DFT results

With r²SCAN+U, we obtain for Fe3TeO8 (space group P2) an effective mass of electrons of 1.00 m0.

With r²SCAN+rVV10 shifted to the HSE06 gap, we obtain for ordered K0.5Na1.5Al2Se3 (space group C2/m) a static index of refraction (electronic only) of 2.28, an electronic dielectric constant of 5.18, an index of refraction n for 589 nm light of 2.42, a long-wavelength Δn of 0.054, a Δn at 589 nm of 0.043 and an Abbe no. of 11.